Simulation summary

mullite-type Al5O6(BO3); HSE06; unit cell volume (Z = 4): 654.6 Å³; volume per atom: 10.91 Å³
PbTi2SnO6 (space group R3m); r2SCAN; unit cell volume (hexagonal axes, 30 atoms): 378.2 Å³
La3CoSb (space group Pm-3m); HISS; unit cell volume (5 atoms): 146.0 Å³
Ni2Cu2InBi (space group P-6m2); SOGGA; unit cell volume: 88.32 Å³; number of formula units Z: 1; volume per atom: 14.72 Å³
ScAl2N3 (space group P3m1); LDA; unit cell volume (6 atoms): 68.28 Å³
titanium dioxide(B) (space group C2/m); SevenNet-0 (machine-learned potential); unit cell volume (Z = 8): 293.3 Å³; volume per atom: 12.22 Å³
In6P4SbAs (space group Cm); SevenNet-0 (machine-learned potential); unit cell volume: 682.7 Å³; number of formula units Z: 2
NaLi2Sb (space group Fm-3m); PBEsol; unit cell volume (Z = 4): 310.9 Å³; volume per atom: 19.43 Å³
Si2CGe (space group R3m); PET-OMat-S (machine-learned potential); unit cell volume (hexagonal axes): 368.2 Å³; number of formula units Z: 6
Li6Pt2Sn (space group R-3m); r2SCAN; unit cell volume (hexagonal axes, Z = 3): 395.8 Å³; volume per atom: 14.66 Å³
wurtzite boron nitride; rev-vdW-DF2; unit cell volume (Z = 2): 23.80 Å³
IrCu5 (space group R32); PET-OMat-S (machine-learned potential); unit cell volume (hexagonal axes): 223.8 Å³; number of formula units Z: 3